Simulation summary

Within r2SCAN, MnCo5 (Cmmm) is found to have a unit-cell volume of 136.2 Å³ and a number of formula units Z of 2.